First-principles data

Sr2Zr3O8 in No. 12, point defect Ni_Zr, 4h site at (0, 0.26, 0.5) / r2SCAN with HSE06 band edges (remark: further charges may be stable) / ZPL position for electron capture by a center of charge -1: 2.97 eV / structural relaxation energy after a defect of charge -1 captures an electron: 1.37 eV / mean energy of the phonons coupled to electron capture by a center of charge -1: 61 meV / HR factor S, lower limit (e⁻ capture, charge state -1): 22.4 / classical barrier for nonradiative electron capture in the -1 charge state: 0.47 eV / free-to-bound emission peak (radiative electron capture, initial q = -1): 1.60 eV
normal spinel magnesium orthotitanate in No. 227, point defect Mg_i / r2SCAN with HSE06 band edges (remark: further charges may be stable) / ZPL (h⁺ capture at q = +1): 3.30 eV / relaxation energy for hole capture in charge state +1: 0.99 eV / ⟨ħω⟩ (h⁺ capture, initial q = +1): 78 meV / lower bound to the Huang-Rhys S factor for hole capture at a centre in charge state +1: 12.8 / crossing-point barrier for nonradiative multiphonon hole capture by the center in charge state +1: 1.33 eV / PL band maximum ħω_max for radiative capture of a VBM hole in charge state +1: 2.30 eV
Ag3NSeO3 in No. 161, point defect N_O / r2SCAN with HSE06 band edges / ZPL (h⁺ capture at q = -1): 1.15 eV / relaxation energy for hole capture in charge state -1: 0.24 eV / ⟨ħω⟩ (h⁺ capture, initial q = -1): 43 meV / crossing-point barrier for nonradiative multiphonon hole capture by the center in charge state -1: 0.84 eV / PL band maximum ħω_max for radiative capture of a VBM hole in charge state -1: 0.90 eV / luminescence band width at 300 K for capture of a hole by the defect with charge -1: 0.29 eV
SiAs4Se8 in No. 216, point defect Si_i / r2SCAN+rVV10 with HSE06 band edges (remark: further charges may be stable) / ZPL position for electron capture by a center of charge +4: 0.55 eV / structural relaxation energy after a defect of charge +4 captures an electron: 0.52 eV / mean energy of the phonons coupled to electron capture by a center of charge +4: 9 meV / HR factor S, lower limit (e⁻ capture, charge state +4): 56.5 / classical barrier for nonradiative electron capture in the +4 charge state: 0.00 eV
NaPbB5O9 in P21/c, Fe on Na's site / r2SCAN with HSE06 band edges / ZPL (h⁺ capture at q = 0): 3.96 eV / relaxation energy for hole capture in charge state 0: 1.11 eV / ⟨ħω⟩ (h⁺ capture, initial q = 0): 73 meV / crossing-point barrier for nonradiative multiphonon hole capture by the center in charge state 0: 1.82 eV / PL band maximum ħω_max for radiative capture of a VBM hole in charge state 0: 2.84 eV / luminescence band width at 300 K for capture of a hole by the defect with charge 0: 0.71 eV
wadsleyite (magnesium orthosilicate), point defect V_Si / r2SCAN with HSE06 band edges (remark: further charges may be stable) / ZPL position for electron capture by a center of charge -3: 2.39 eV / structural relaxation energy after a defect of charge -3 captures an electron: 1.45 eV / mean energy of the phonons coupled to electron capture by a center of charge -3: 65 meV / HR factor S, lower limit (e⁻ capture, charge state -3): 22.1 / classical barrier for nonradiative electron capture in the -3 charge state: 0.15 eV / free-to-bound emission peak (radiative electron capture, initial q = -3): 0.94 eV
lithium hexafluoroarsenate in No. 148, point defect H_i / r2SCAN with HSE06 band edges / ZPL (h⁺ capture at q = 0): 5.59 eV / relaxation energy for hole capture in charge state 0: 2.34 eV / ⟨ħω⟩ (h⁺ capture, initial q = 0): 62 meV / lower bound to the Huang-Rhys S factor for hole capture at a centre in charge state 0: 37.7 / crossing-point barrier for nonradiative multiphonon hole capture by the center in charge state 0: 1.12 eV / PL band maximum ħω_max for radiative capture of a VBM hole in charge state 0: 3.25 eV
In3GaP4 in No. 215, point defect P_In / r2SCAN with HSE06 band edges / ZPL (h⁺ capture at q = +1): 0.95 eV / relaxation energy for hole capture in charge state +1: 0.40 eV / ⟨ħω⟩ (h⁺ capture, initial q = +1): 30 meV / lower bound to the Huang-Rhys S factor for hole capture at a centre in charge state +1: 13.2 / crossing-point barrier for nonradiative multiphonon hole capture by the center in charge state +1: 0.19 eV / PL band maximum ħω_max for radiative capture of a VBM hole in charge state +1: 0.55 eV
PZT 50/50 in No. 99, point defect Nb_Zr / r2SCAN with HSE06 band edges (remark: further charges may be stable) / ZPL (h⁺ capture at q = 0): 2.83 eV / relaxation energy for hole capture in charge state 0: 0.68 eV / ⟨ħω⟩ (h⁺ capture, initial q = 0): 80 meV / lower bound to the Huang-Rhys S factor for hole capture at a centre in charge state 0: 8.4 / PL band maximum ħω_max for radiative capture of a VBM hole in charge state 0: 2.16 eV
Ga2TeSe4 in No. 87, point defect H_i / r2SCAN+rVV10 with HSE06 band edges / ZPL (h⁺ capture at q = 0): 1.34 eV / relaxation energy for hole capture in charge state 0: 0.59 eV / ⟨ħω⟩ (h⁺ capture, initial q = 0): 16 meV / lower bound to the Huang-Rhys S factor for hole capture at a centre in charge state 0: 38.1 / crossing-point barrier for nonradiative multiphonon hole capture by the center in charge state 0: 0.23 eV / PL band maximum ħω_max for radiative capture of a VBM hole in charge state 0: 0.74 eV
2H-molybdenum diselenide, point defect Mo_Se / r2SCAN+rVV10 with HSE06 band edges (remark: The perfect crystal gains by a distortion that a defect or a carrier set off in another calculation, so it is probably unstable at 0 K, and these numbers are for the undistorted form) / ZPL (h⁺ capture at q = -1): 0.93 eV / relaxation energy for hole capture in charge state -1: 0.07 eV / PL band maximum ħω_max for radiative capture of a VBM hole in charge state -1: 0.86 eV / luminescence band width at 300 K for capture of a hole by the defect with charge -1: 0.14 eV
Ag2MgSnSe4 in I-4, Sn vacancy / r2SCAN+rVV10 with HSE06 band edges (remark: further charges may be stable) / ZPL (h⁺ capture at q = -1): 0.82 eV / relaxation energy for hole capture in charge state -1: 0.13 eV / PL band maximum ħω_max for radiative capture of a VBM hole in charge state -1: 0.69 eV / luminescence band width at 300 K for capture of a hole by the defect with charge -1: 0.19 eV
AgNb3O8 in No. 72, point defect Co_Nb, Wyckoff 8j, x = 0.24, y = 0.23, z = 0 / r2SCAN with HSE06 band edges (remark: further charges may be stable) / ZPL position for electron capture by a center of charge -1: 1.86 eV / structural relaxation energy after a defect of charge -1 captures an electron: 0.69 eV / mean energy of the phonons coupled to electron capture by a center of charge -1: 49 meV / HR factor S, lower limit (e⁻ capture, charge state -1): 13.9 / classical barrier for nonradiative electron capture in the -1 charge state: 0.50 eV / free-to-bound emission peak (radiative electron capture, initial q = -1): 1.17 eV
KScO2 in R-3m, Sc vacancy / r2SCAN with HSE06 band edges / ZPL position for electron capture by a center of charge -2: 3.25 eV / structural relaxation energy after a defect of charge -2 captures an electron: 1.12 eV / mean energy of the phonons coupled to electron capture by a center of charge -2: 52 meV / HR factor S, lower limit (e⁻ capture, charge state -2): 21.4 / classical barrier for nonradiative electron capture in the -2 charge state: 1.01 eV / free-to-bound emission peak (radiative electron capture, initial q = -2): 2.13 eV
ZnInGaO4 in R3m, Bi on Zn's site / DD-RSH-CAM (remark: further charges may be stable) / ZPL position for electron capture by a center of charge +2: 2.30 eV / structural relaxation energy after a defect of charge +2 captures an electron: 0.86 eV / mean energy of the phonons coupled to electron capture by a center of charge +2: 67 meV / HR factor S, lower limit (e⁻ capture, charge state +2): 12.8 / classical barrier for nonradiative electron capture in the +2 charge state: 0.60 eV / free-to-bound emission peak (radiative electron capture, initial q = +2): 1.44 eV
KNaTe in No. 62, point defect Te_i / r2SCAN+rVV10 with HSE06 band edges / ZPL (h⁺ capture at q = -2): 2.35 eV / relaxation energy for hole capture in charge state -2: 0.74 eV / PL band maximum ħω_max for radiative capture of a VBM hole in charge state -2: 1.61 eV / luminescence band width at 300 K for capture of a hole by the defect with charge -2: 0.47 eV
HfTi3O8 in No. 2, point defect Al_Hf / r2SCAN with HSE06 band edges / ZPL position for electron capture by a center of charge 0: 3.09 eV / structural relaxation energy after a defect of charge 0 captures an electron: 0.82 eV / mean energy of the phonons coupled to electron capture by a center of charge 0: 66 meV / HR factor S, lower limit (e⁻ capture, charge state 0): 12.4 / classical barrier for nonradiative electron capture in the 0 charge state: 1.59 eV / free-to-bound emission peak (radiative electron capture, initial q = 0): 2.28 eV
MoO3 in Pna21, N on O's site, site 4a at 0.2 0.29 0.46 / r2SCAN with HSE06 band edges / ZPL position for electron capture by a center of charge 0: 1.62 eV / structural relaxation energy after a defect of charge 0 captures an electron: 1.04 eV / mean energy of the phonons coupled to electron capture by a center of charge 0: 71 meV / HR factor S, lower limit (e⁻ capture, charge state 0): 14.7 / classical barrier for nonradiative electron capture in the 0 charge state: 0.08 eV
magnesium orthogermanate in No. 74, point defect O_i / r2SCAN with HSE06 band edges / ZPL (h⁺ capture at q = -2): 3.18 eV / relaxation energy for hole capture in charge state -2: 1.51 eV / PL band maximum ħω_max for radiative capture of a VBM hole in charge state -2: 1.66 eV
HgCd2Te3 in No. 36, point defect V_Cd / r2SCAN+rVV10 with HSE06 band edges (remark: further charges may be stable) / ZPL position for electron capture by a center of charge 0: 0.66 eV / structural relaxation energy after a defect of charge 0 captures an electron: 1.33 eV / mean energy of the phonons coupled to electron capture by a center of charge 0: 10 meV / HR factor S, lower limit (e⁻ capture, charge state 0): 131.4 / classical barrier for nonradiative electron capture in the 0 charge state: 0.09 eV
zinc diarsenide in No. 96, point defect O_As, 8b site (0.0, 0.98, 0.87) / r2SCAN with HSE06 band edges / ZPL (h⁺ capture at q = -1): 0.89 eV / relaxation energy for hole capture in charge state -1: 0.33 eV / ⟨ħω⟩ (h⁺ capture, initial q = -1): 14 meV / lower bound to the Huang-Rhys S factor for hole capture at a centre in charge state -1: 23.1 / crossing-point barrier for nonradiative multiphonon hole capture by the center in charge state -1: 0.23 eV / PL band maximum ħω_max for radiative capture of a VBM hole in charge state -1: 0.56 eV
LuY3O6 in No. 5, point defect V_Y, Wyckoff 4c, x = 0.0, y = 0.28, z = 0.25 / r2SCAN with HSE06 band edges / ZPL position for electron capture by a center of charge -2: 3.67 eV / structural relaxation energy after a defect of charge -2 captures an electron: 1.05 eV / mean energy of the phonons coupled to electron capture by a center of charge -2: 49 meV / HR factor S, lower limit (e⁻ capture, charge state -2): 21.6 / classical barrier for nonradiative electron capture in the -2 charge state: 1.63 eV / free-to-bound emission peak (radiative electron capture, initial q = -2): 2.62 eV
indium antimonate in No. 14, point defect N_O, 4e site (0.36, 0.71, 0.67) / r2SCAN with HSE06 band edges (remark: further charges may be stable) / ZPL (h⁺ capture at q = -1): 2.32 eV / relaxation energy for hole capture in charge state -1: 0.97 eV / ⟨ħω⟩ (h⁺ capture, initial q = -1): 49 meV / lower bound to the Huang-Rhys S factor for hole capture at a centre in charge state -1: 19.7 / crossing-point barrier for nonradiative multiphonon hole capture by the center in charge state -1: 0.47 eV / PL band maximum ħω_max for radiative capture of a VBM hole in charge state -1: 1.35 eV
ferroelectric LiNbO3 in R3c, Nb on Li's site / DD-RSH-CAM / ZPL (h⁺ capture at q = +3): 4.36 eV / relaxation energy for hole capture in charge state +3: 1.33 eV / ⟨ħω⟩ (h⁺ capture, initial q = +3): 79 meV / lower bound to the Huang-Rhys S factor for hole capture at a centre in charge state +3: 16.7 / crossing-point barrier for nonradiative multiphonon hole capture by the center in charge state +3: 1.73 eV / PL band maximum ħω_max for radiative capture of a VBM hole in charge state +3: 3.03 eV